## hexagonal In3Mg2Rh (P6_3/mmc)
r²SCAN results
wavelength of the reflectance dip: 650 nm
minimum reflectance of the dip: 59 %

## Au2ZnAl (P4mm)
r²SCAN results
wavelength of the reflectance dip: 560 nm
minimum reflectance of the dip: 60 %

## tetragonal BaCu4Zn9 (I4/mcm)
r²SCAN results
wavelength of the reflectance dip: 410 nm
minimum reflectance of the dip: 57 %

## Co3GeSi2 (P6/mmm)
r²SCAN results
wavelength of the reflectance dip: 440 nm
minimum reflectance of the dip: 33 %

## La3Cd2As6 (C2/m)
r²SCAN results
wavelength of the reflectance dip: 650 nm
minimum reflectance of the dip: 36 %

## cubic PdRhScZr (F-43m)
r²SCAN results
wavelength of the reflectance dip: 460 nm
minimum reflectance of the dip: 28 %

## monoclinic Ag3GaMg2 (P2/m)
r²SCAN results
wavelength of the reflectance dip: 740 nm
minimum reflectance of the dip: 69 %

## Hf3PdAu2Al3 (P-62m)
r²SCAN results
wavelength of the reflectance dip: 480 nm
minimum reflectance of the dip: 48 %

## V2WRu9 (R3m)
r²SCAN results
wavelength of the reflectance dip: 580 nm
minimum reflectance of the dip: 67 %

## monoclinic NbS4Ti (P2/m)
r2SCAN+rVV10 results
wavelength of the reflectance dip: 420 nm
minimum reflectance of the dip: 18 %

## Ti8C5 (R-3m)
r²SCAN results
wavelength of the reflectance dip: 600 nm
minimum reflectance of the dip: 41 %

## ScPd4Sn (C2/m)
r²SCAN results
wavelength of the reflectance dip: 500 nm
minimum reflectance of the dip: 42 %